PBEsol run on InGa4N4Sb (Cm) finished: conventional cell volume (20 atoms) = 291.8 Å³, volume per atom = 14.59 Å³
PBE run on ScIn3O6 (R3) finished: conventional cell volume (hexagonal axes, 30 atoms) = 388.7 Å³
r2SCAN run on F3 Rb1 Sr1 (Pnma, #62) finished: conventional cell volume (20 atoms) = 402.4 Å³
r2SCAN run on La2ZrPt3Ge4 (P-4m2) finished: conventional cell volume = 203.8 Å³, number of formula units Z = 1
PBEsol run on Ca2 Cl1 H3 (P-3m1, #164) finished: conventional cell volume (6 atoms) = 80.98 Å³
r2SCAN run on O3 Pa1 Tl1 (Pm-3m, #221) finished: conventional cell volume = 83.90 Å³, number of atoms in the cell = 5
r2SCAN run on Au1 P1 (I4_1/acd, #142) finished: conventional cell volume (32 atoms) = 802.2 Å³
r2SCAN run on GaSbO4 (P21212) finished: conventional cell volume = 127.1 Å³, number of atoms in the cell = 12
r2SCAN run on Gd3 H8 Lu4 O8 Sc1 (P1, #1) finished: conventional cell volume = 317.5 Å³, number of atoms in the cell = 24
r2SCAN run on orthorhombic Sr2Si finished: conventional cell volume = 400.6 Å³, number of formula units Z = 4, volume per atom = 33.38 Å³
r2SCAN run on N8 Sc4 W1 Y2 (C2/m, #12) finished: conventional cell volume = 383.7 Å³, number of formula units Z = 2
PBEsol run on In4CN3 (Pm-3m) finished: conventional cell volume (8 atoms) = 101.8 Å³
r²SCAN+rVV10 run on Cs1 Cu5 S3 (Pmma, #51) finished: conventional cell volume (18 atoms) = 327.2 Å³
GAM run on Cl2 H1 Na3 (P-3m1, #164) finished: conventional cell volume (Z = 1) = 125.2 Å³
PBEsol run on Al2 C3 N3 O3 Re1 (R3, #146) finished: conventional cell volume (hexagonal axes, Z = 3) = 428.4 Å³
r²SCAN+rVV10 run on K2CuInCl6 (Fm-3m) finished: conventional cell volume (40 atoms) = 989.6 Å³
HSE06 run on H1 Lu1 O2 (Pmn2_1, #31) finished: conventional cell volume (Z = 2) = 82.08 Å³
r²SCAN+rVV10 run on C6 Si3 Ti2 V1 (P3m1, #156) finished: conventional cell volume (12 atoms) = 137.1 Å³
r²SCAN+rVV10 run on Hg1 K1 Sc1 Se3 (Cmcm, #63) finished: conventional cell volume (24 atoms) = 632.2 Å³
r2SCAN run on H3 I1 Li4 O3 (P2_1/m, #11) finished: conventional cell volume = 294.4 Å³, number of atoms in the cell = 22
PBEsol run on chalcopyrite ZnSnSb2 finished: conventional cell volume = 496.5 Å³, number of atoms in the cell = 16
PET-OMAD-S (machine-learned potential) run on zinc-blende Sn0.5Si0.5 finished: conventional cell volume (8 atoms) = 215.3 Å³
PBEsol run on Ca2PtInN (P4/mmm) finished: conventional cell volume = 98.20 Å³, number of formula units Z = 1, volume per atom = 19.64 Å³
vdW-DF-cx run on Cd2 Eu1 P2 (P-3m1, #164) finished: conventional cell volume = 111.2 Å³, number of formula units Z = 1